Sc5SiSe5 (C2/m, monoclinic) by r2SCAN+rVV10 -> unit cell volume (22 atoms) 478.3 Å³
GdBiS3 (R3c, rhombohedral) by r2SCAN+rVV10 -> unit cell volume (hexagonal axes, Z = 6) 797.4 Å³
MgCuAs (F-43m, cubic) by r²SCAN -> unit cell volume (12 atoms) 202.2 Å³
Mg2TeSe (P-6m2, hexagonal) by r2SCAN+rVV10 -> cell volume (4 atoms) 92.76 Å³
NbW (Cmme, orthorhombic) by SevenNet-l3i5 (machine-learned potential) -> volume of the conventional unit cell 137.0 Å³, number of formula units Z 4
spinel CdGa2O4 (Fd-3m) by r²SCAN -> unit cell volume 639.0 Å³, number of atoms in the cell 56, volume per atom 11.41 Å³
YCoFeGe2 (I-4m2, tetragonal) by r²SCAN -> cell volume 156.4 Å³, number of formula units Z 2
CoMgGe (P4/nmm, tetragonal) by r²SCAN -> conventional cell volume 90.82 Å³, number of atoms in the cell 6, volume per atom 15.14 Å³
TiNi4 (I4/m, tetragonal) by MACE-MPA-0 (machine-learned potential) -> conventional cell volume 116.8 Å³, number of formula units Z 2
Ge2SnSiO8 (P1, triclinic) by SevenNet-l3i5 (machine-learned potential) -> unit cell volume 227.0 Å³, number of formula units Z 1, volume per atom 18.92 Å³
magnesium titanium trioxide (C2/m, monoclinic) by r²SCAN -> unit-cell volume (20 atoms) 208.7 Å³
Rh5Ir (Amm2, orthorhombic) by r²SCAN -> volume of the unit cell 166.1 Å³, number of atoms in the cell 12
In4CN3 (Pm-3m) by PET-OMat-S (machine-learned potential) -> cell volume V (8 atoms) 106.4 Å³
VWMoSi6 (Fmm2, orthorhombic) by PBEsol -> unit cell volume (Z = 4) 470.3 Å³
LaReZn2 (P4/mmm) by PET-OMat-S (machine-learned potential) -> volume of the conventional unit cell (4 atoms) 76.49 Å³
PbCd2Hg2Se5 (I-4m2, tetragonal) by r2SCAN+SOC -> cell volume (20 atoms) 619.3 Å³, volume per atom 30.96 Å³
Hg2AsF (R3m, rhombohedral) by LDA -> volume of the conventional unit cell (hexagonal axes) 234.5 Å³, number of formula units Z 3
Sr3CaSe8 (P2, monoclinic) by AM05 -> cell volume 333.8 Å³, number of formula units Z 1, volume per atom 27.81 Å³
SrAs2O6 (P-31m, trigonal) by MACE-MPA-0 (machine-learned potential) -> unit cell volume 116.7 Å³, number of atoms in the cell 9
KNaBe2F6 (C2/c) by r²SCAN -> conventional cell volume (40 atoms) 488.8 Å³, volume per atom 12.22 Å³
MgSnCSe (Pmm2, orthorhombic) by r²SCAN -> unit cell volume (Z = 1) 83.08 Å³
KNaCa2Br6 (R3) by PET-OMAD-S (machine-learned potential) -> conventional cell volume (hexagonal axes) 970.5 Å³, number of formula units Z 3, volume per atom 32.35 Å³
BaZn2O3 (Cmc21, orthorhombic) by HSE06 -> unit cell volume (24 atoms) 361.0 Å³
Ba2Zn4AlGaPb2 (Amm2, orthorhombic) by PET-MAD-S 1.6 (machine-learned potential) -> cell volume V 496.5 Å³, number of formula units Z 2
europium tribromide (Cmcm, orthorhombic) by r²SCAN -> volume of the unit cell 500.0 Å³, number of formula units Z 4
AgFeH4 (Cmmm, orthorhombic) by LDA -> volume of the unit cell 92.33 Å³, number of formula units Z 2
Ge5Te6 (C2/m, monoclinic) by r²SCAN -> cell volume V 607.4 Å³, number of formula units Z 2, volume per atom 27.61 Å³
Cs2CaMgF6 (Fm-3m, cubic) by PBEsol -> unit cell volume 645.3 Å³, number of formula units Z 4, volume per atom 16.13 Å³
Nb5Ni (Cmmm, orthorhombic) by vdW-DF3-opt1 -> unit cell volume 197.2 Å³, number of atoms in the cell 12
PtBeSi (P4/nmm, tetragonal) by r²SCAN -> cell volume V 85.80 Å³, number of atoms in the cell 6
BaZnSbTe4 (P21/c) by r²SCAN -> cell volume V (Z = 4) 996.5 Å³, volume per atom 35.59 Å³
Cr2RhO4 (Fd-3m, cubic) by r²SCAN -> conventional cell volume (Z = 8) 616.6 Å³